Calculated properties

compound, space group, functional, cell volume V [Å³], number of formula units Z
Cs2LaF5, I-4m2, DFT (r2SCAN), 409.8, 2